Computed values

[r²SCAN+rVV10] Ge4Se3S [Cm, #8]: volume of the unit cell = 410.7 Å³, number of formula units Z = 2, volume per atom = 25.67 Å³
[PET-MAD-S 1.6 (machine-learned potential)] Ga3Al4P6N [R3m]: volume of the unit cell (hexagonal axes, Z = 3) = 801.7 Å³
[r²SCAN] yttrium silver tin sulfide Y3Ag4SnS8 [R-3m, #166]: volume of the unit cell (hexagonal axes) = 1019 Å³, number of formula units Z = 3, volume per atom = 21.22 Å³
[r²SCAN+D4] perovskite HoCoO3: volume of the unit cell = 200.4 Å³, number of formula units Z = 4
[MACE-MPA-0 (machine-learned potential)] LiHfIrSi [F-43m]: volume of the unit cell (16 atoms) = 233.4 Å³
[rigid-ion Morse (force field)] SnSiGeO6 [P1, #1]: volume of the unit cell (9 atoms) = 145.7 Å³
[GGA-PBE] Li5NCl2 [R-3m]: volume of the unit cell (hexagonal axes, 24 atoms) = 341.4 Å³
[optPBE-vdW] indium tin sulfide InSnS [R-3m, #166]: volume of the unit cell (hexagonal axes) = 560.4 Å³, number of atoms in the cell = 18
[r²SCAN] lithium iron phosphide Li3FeP2 [Pn-3m, #224]: volume of the unit cell (12 atoms) = 179.3 Å³
[r²SCAN] palladium zirconium oxide PdZrO3 [P-1, #2]: volume of the unit cell = 136.4 Å³, number of formula units Z = 2
[r²SCAN] barium lanthanum vanadium oxide BaLaV2O6 [P4/mmm, #123]: volume of the unit cell (Z = 1) = 120.1 Å³
[WC] WMoO6 [P4mm]: volume of the unit cell = 112.1 Å³, number of atoms in the cell = 8
[r²SCAN+U] manganese vanadium fluoride MnVF6 [Imma, #74]: volume of the unit cell (Z = 4) = 573.1 Å³
[GGA-PBEsol] SeO2 [Fdd2, #43]: volume of the unit cell = 333.8 Å³, number of formula units Z = 8, volume per atom = 13.91 Å³
[r²SCAN] Sc-Pt-Ga compound Sc2PtGa [P4/mmm, #123]: volume of the unit cell = 72.99 Å³, number of formula units Z = 1, volume per atom = 18.25 Å³
[GGA-PBEsol] Sc-Mn-Pd compound Sc5MnPd4 [P4/mmm, #123]: volume of the unit cell (10 atoms) = 169.6 Å³
[PET-OMat-S (machine-learned potential)] LiCoO2 [P63/mmc]: volume of the unit cell (8 atoms) = 66.78 Å³, volume per atom = 8.348 Å³
[GGA-PBEsol] Ba2InGaO5 [Cm]: volume of the unit cell (18 atoms) = 285.7 Å³, volume per atom = 15.87 Å³
[r²SCAN+U] CoMoF5 [P-1]: volume of the unit cell (7 atoms) = 99.12 Å³
[GGA-PBEsol] ordered Ga0.4Al0.6As [Cm, #8]: volume of the unit cell (20 atoms) = 455.6 Å³
[HSE06+D3] ordered InAs0.25P0.75 [I-42m, #121]: volume of the unit cell = 405.8 Å³, number of atoms in the cell = 16
[GGA-PBEsol] Pb5SSe4 [Immm, #71]: volume of the unit cell = 557.6 Å³, number of formula units Z = 2
[MACE-MPA-0 (machine-learned potential)] ilmenite-type LiNbO3 [R-3, #148]: volume of the unit cell (hexagonal axes) = 352.4 Å³, number of formula units Z = 6
[r²SCAN] hexagonal RbMgF3 [P63/mmc, #194]: volume of the unit cell = 415.5 Å³, number of atoms in the cell = 30
[GAM] Mo-Rh-Pt compound MoRh2Pt [Cmmm, #65]: volume of the unit cell (Z = 2) = 118.5 Å³
[PET-MAD-S 1.6 (machine-learned potential)] francium platinum fluoride Fr2PtF6 [Fm-3m, #225]: volume of the unit cell = 743.8 Å³, number of formula units Z = 4
[TM] Ta-Nb-Co-Al compound TaNbCo6Al4 [I4/mmm, #139]: volume of the unit cell = 289.4 Å³, number of formula units Z = 2
[PET-OMat-S (machine-learned potential)] hafnium indium nitride Hf5In2N3 [R-3m, #166]: volume of the unit cell (hexagonal axes, 30 atoms) = 476.4 Å³
[GGA-PBEsol] silver zinc gallium selenide AgZn2GaSe4 [Fmm2, #42]: volume of the unit cell = 746.5 Å³, number of atoms in the cell = 32, volume per atom = 23.33 Å³
[SevenNet-0 (machine-learned potential)] Ni-Ag-In-Bi compound Ni2Ag2In5Bi [P3m1, #156]: volume of the unit cell (10 atoms) = 218.2 Å³
[GGA-PBE] ZrNbGe2S8 [Immm, #71]: volume of the unit cell (Z = 2) = 508.8 Å³
[r²SCAN] Rb2PdAuO4 [Amm2]: volume of the unit cell (Z = 2) = 343.2 Å³